DFT results

Crystal & Symmetry & Case & Functional & Remark & Result \\
\hline
cubic InP & #216 & Si atom occupying an In lattice site adjacent to a Zn atom occupying an In lattice site & HSE06 hybrid DFT & - & net spin moment (charge 0) 0 μB \\
CdMnHf$_{2}$O$_{7}$ & #63 & - & r2SCAN meta-GGA & - & shear modulus 108 GPa; Young's modulus 277 GPa \\
BaSb$_{2}$O$_{6}$ & #162 & - & r2SCAN+rVV10 & - & shear modulus 44 GPa; Young's modulus 116 GPa \\
Sr$_{2}$LaTaO$_{6}$ & #12 & - & HSE06+BSE & doubtful & binding energy of the lowest direct exciton 0.729 eV; energy of the lowest bright exciton 4.851 eV; refractive index at 589 nm with excitons 2.135 \\
Ca7MgSeSTe6 & Pm & - & GGA-PBEsol & - & transverse speed of sound in a polycrystal 1.461 km/s; elastic Debye temperature 149.9 K \\
YNiCoO4 & P-1 & - & r2SCAN+U & - & magnetic moment 0.14 μB/atom \\
V$_{2}$NiPd$_{3}$ & #25 & - & r2SCAN + spin-orbit coupling & - & orbital moments (spins along c, Ni) 0.025 μB \\
Ba$_{4}$SiAs$_{4}$(211) surface & #218 & - & r2SCAN+rVV10 & - & surface energy 0.80 J/m2 \\
BaMn(AsO$_{4}$)$_{2}$ & #12 & - & r2SCAN+U & - & bulk over shear modulus 1.49; longitudinal sound speed 5.20 km/s; transverse sound speed 3.09 km/s; mean sound speed 3.42 km/s; Debye temperature 423 K; minimum lattice thermal conductivity 1.1 W/(m K) \\
YZrSi$_{2}$ & #26 & - & r2SCAN meta-GGA & - & resistivity times mean free path along worst axis 42.1 ×10⁻¹⁶ Ω m² \\
amorphous Al0.5Zr0.5O1.27N0.32 on monolayer MoSe2 & - & - & r2SCAN with hybrid band edges & a learned potential made the glass; this method failed its lab check & electron barrier 1.454 eV; hole barrier 1.669 eV \\
Ni5Pt2Cu2 & C2/m & - & r2SCAN meta-GGA & - & states at Fermi level with spin-orbit coupling 0.94 per eV per atom; cohesive energy with spin-orbit coupling 4.59 eV/atom \\
RbKHgSe & F-43m & - & r2SCAN+rVV10 & - & formation energy -0.92 eV/atom \\
PtZn$_{3}$ & #123 & - & HISS & - & lowest optical phonon at the zone centre (negative if imaginary) 90.19 cm⁻¹ \\
SrCaAl$_{4}$O$_{8}$ & #44 & - & r2SCAN shifted to the HSE06 gap & - & onset of direct absorption at 1 per μm 6.58 eV; calculated onset above band gap 0.54 eV; onset of direct absorption at 10 per μm 7.25 eV; direct absorption at 589 nm 0.00 per μm; efficiency of an ideal solar cell 0.5 μm thick by direct absorption 0.0 % \\
LiY5Mo2O12 & Cm & - & HSE06 hybrid DFT & - & calculated band gap 1.77 eV \\